Formula, Symmetry, Method, Result, experiment
monoclinic CrAgNaF6, No. 15, r²SCAN+U, density 4.19 g/cm³; energy above competing phases 15 meV/atom; states at Fermi level 0.14 per eV per atom, -
Mg2HgF6, Pmn21, r²SCAN, density 5.56 g/cm³; energy above competing phases 38 meV/atom; cohesive energy 4.07 eV/atom, -
monoclinic thorium triselenide, No. 11, vdW-DF-cx, density 6.86 g/cm³; energy above competing phases 66 meV/atom, "density = 6.77 g/cm³ (ZrSe3 type, X-ray density from lattice parameters, X-ray diffraction)"
rhombohedral MoPbF6, No. 148, r²SCAN+U, density 5.17 g/cm³; energy above competing phases -8 meV/atom, -
tetragonal CoMn2H5, No. 107, r²SCAN, density 4.87 g/cm³; energy above competing phases -41 meV/atom; cohesive energy 2.95 eV/atom, -
hexagonal PdThGe, No. 186, r²SCAN, density 10.47 g/cm³; cohesive energy 5.64 eV/atom; states at Fermi level 0.14 per eV per atom, -
orthorhombic HgPbF4, No. 70, optB86b-vdW, density 8.36 g/cm³, -
orthorhombic NiThSb, No. 62, r²SCAN, density 9.96 g/cm³; energy above competing phases 48 meV/atom; cohesive energy 5.23 eV/atom; states at Fermi level 0.82 per eV per atom, -
ScMoB4, Cmcm, r²SCAN, density 5.60 g/cm³; energy above competing phases 33 meV/atom; cohesive energy 6.48 eV/atom; states at Fermi level 0.28 per eV per atom, -
NbVB4, Immm, r²SCAN, density 6.01 g/cm³; energy above competing phases 33 meV/atom; cohesive energy 6.71 eV/atom; states at Fermi level 0.29 per eV per atom, -
rhombohedral Hg5O, No. 166, r²SCAN+rVV10, density 12.98 g/cm³; energy above competing phases 86 meV/atom; cohesive energy 1.16 eV/atom; states at Fermi level 0.29 per eV per atom, -
Eu2Rh3IrAs4, P-4m2, r²SCAN, density 9.53 g/cm³; cohesive energy 4.80 eV/atom; states at Fermi level 0.482 per eV per atom, -